Simulation summary

[r2SCAN] KNaAl2O(AsO4)2 (Pnma): ΔH_f = -2.2 eV/atom
[r2SCAN] Th2Cu4GaSi3 (P-4m2): DOS at E_F = 0.26 per eV per atom
[r2SCAN+D3(BJ)-ATM] CaSnAs2 (I-42d): average volume per atom = 29 Å3/atom
[r2SCAN] Zr3Co2Zn3 (P-62m): volume-normalized absorption cross section of a small nanosphere in water (400–700 nm) = 14 μm²/μm³, volume-normalized absorption cross section of a small nanosphere in water (700–1350 nm) = 4.9 μm²/μm³
[r2SCAN+U] BaVO3 (Cm): opposite-spin valence band edge below the VBM = 1.75 eV, energy of the other spin channel's band edge above the conduction band minimum = 0.11 eV
[r2SCAN+rVV10 shifted to the HSE06 gap] C6H9O9P3 (P-1): direct-transition absorption onset at α = 1 × 10⁴ cm⁻¹ = 5.08 eV, calculated optical absorption onset relative to E_g = 0.10 eV, direct-transition absorption onset at α = 10 × 10⁴ cm⁻¹ = 5.41 eV, optical absorption coefficient for vertical transitions at a wavelength of 589 nm = 0.00 per μm, η_max of an ideal 0.5 μm thick solar cell (direct transitions only) = 0.0 %
[r2SCAN] YIr3B2 (P6/mmm), (10-11) surface, ending in B over YIr2: work function Φ = 4.0 eV
[r2SCAN] Cs3CmSb2O6 (P-3m1): maximum sphere-projected spin moment = 6.43 μ_B
[r2SCAN+U] SrCoRuO6 (P312): bulk elastic modulus = 107 GPa
[HSE06] BeAg2SnTeS3 (P1): mean nearest-neighbour distance of Te = 2.475 Å
[r2SCAN] Y5NiZn4 (P4/mmm): lightness in the CIE L*a*b* color space = 74, a* value = -1, b* coordinate in CIELAB colour space = 1, CIELAB chroma C* = 1
[r2SCAN+rVV10 with HSE06 band edges] GaSb(110)/PbBr2(100): E_v(film) - E_v(substrate) = 2.73 eV, E_c(film) - E_c(substrate) = -0.174 eV
[r2SCAN+rVV10 and r2SCAN] SeS (C2): stiffness matrix element C46 = -0.1 GPa
[r2SCAN] Ti3Zn2Al2 (Cmmm) (remark: metallic, and in good metals electrons carry most of the heat): bulk/shear modulus ratio = 1.49, longitudinal wave velocity = 6.70 km s⁻¹, shear sound velocity = 3.99 km s⁻¹, average speed of sound = 4.42 km s⁻¹, T_D = 527 K, κ_L,min = 1.3 W/m·K
[r2SCAN] Ti3Cr2Ge3 (P63/mcm): average volume per atom = 15 Å3/atom
[r2SCAN] SrBiO2Br (Cmcm): stiffness matrix element C44 = 19.6 GPa, stiffness matrix element C55 = 22.3 GPa, stiffness matrix element C66 = 11.0 GPa
[r2SCAN+U+rVV10] ordered Cs0.5Na0.5FeI4 (P-3): Fe spin moment magnitude (with SOC) = 3.81 μ_B
[r2SCAN] CaRhPt2B (P4/mmm): calculated band gap = 0.0 eV
[an optimally tuned hybrid with spin-orbit coupling] MgTe (I-43m): calculated band gap = 4.3 eV; vs expt.: MgTe (phase not stated): band gap = 3.5 eV (approximate value)
[r2SCAN] CdSiAsP (I212121), neutral P vacancy, P-rich: unrelaxed E_form = 3.43 eV
[r2SCAN] ordered Si0.5Ge0.3Sn0.2 (R3m), at 4 GPa: a-axis lattice constant = 3.985 Å, unit-cell edge length c = 49.04 Å, mass per unit volume = 4.400 g/cc, ⟨d_NN⟩ = 2.398 Å, distance from germanium to the closest atom in its first coordination shell = 2.363 Å, longest Ge–X distance (X = first-shell neighbor) = 2.600 Å
[r2SCAN] BaCoOS (Cmcm): average on-site force constant of Ba = 83 N/m, average on-site force constant of Co = 163 N/m, average on-site force constant of O = 120 N/m, average on-site force constant of S = 114 N/m
[HSE06 with spin–orbit coupling] BaZnCl4 (Pbcn), CB electrons: peak τ-scaled power factor σS²/τ at 300 K = 5.0 ×10¹⁰ W/(m K² s), peak τ-scaled power factor σS²/τ at 600 K = 10 ×10¹⁰ W/(m K² s), peak τ-scaled power factor σS²/τ at 900 K = 15 ×10¹⁰ W/(m K² s)
[r2SCAN with spin–orbit coupling] SrTeO3 (C2): valence-band spin splitting = 1 meV, conduction-band spin splitting = 5 meV
[HSE06] Ag2CuAl (P4/mmm) (remark: doubtful: it relaxed to a cell whose proportions differ from the given one's by over 8%): ΔH_f = 0.0 eV/atom
[r2SCAN with spin–orbit coupling] half-Heusler TaCoSn (remark: The undoped crystal's own electrons and holes change the coefficient by 10 μV/K or more up to 10¹⁸ per cm³ at 900 K, and the second set's often at heavier doping and lower temperature too. Those values hang on the gap, and on giving electrons and holes the same relaxation time. HSE06 gives these bands a gap of 1.44 eV): Seebeck coefficient S (undoped, DOS scattering, 600 K) = -694 uV/K, Seebeck coefficient S (undoped, DOS scattering, 900 K) = -503 uV/K
[r2SCAN] Au3AlSn (C2/m): volume-normalized absorption cross section of a small nanosphere in water (400–700 nm) = 17 μm²/μm³, volume-normalized absorption cross section of a small nanosphere in water (700–1350 nm) = 2.8 μm²/μm³
[DD-RSH-CAM] ordered W0.5Mo0.5Se2 (Cmm2), vacant selenium site (VSe), 4e (0, 0.12, 0.33): E(1−/0) - E_VBM = 0.84 eV, E_CBM - E(1−/0) = 0.65 eV
[HSE06 with spin–orbit coupling] K2PtC2 (P-3m1): intrinsic carrier concentration n_i at T = 900 K = 6.9e+16 cm^-3
[BEEF-vdW] MnCo2Ir2ZnGa2 (P4mm): calculated band gap = 0.0 eV
[r2SCAN+rVV10] Hf0.67Ti0.27Zn0.06O1.94 glass (remark: a learned potential made the glass; this method failed its lab check; its conductivities tend to be low): Allen-Feldman thermal conductivity at 100 K = 0.399 W/m·K, Allen-Feldman thermal conductivity at 150 K = 0.560 W/m·K, Allen-Feldman thermal conductivity at 200 K = 0.684 W/m·K, Allen-Feldman thermal conductivity at 250 K = 0.776 W/m·K, Allen-Feldman thermal conductivity at 400 K = 0.928 W/m·K, Allen-Feldman thermal conductivity at 500 K = 0.976 W/m·K
[r2SCAN-L] AuAg2 (Immm), cadmium-on-gold substitution (CdAu), substituted fraction x = 1/9: average DOS within approximately ±0.4 eV of the Fermi level = 0.297 states/eV per atom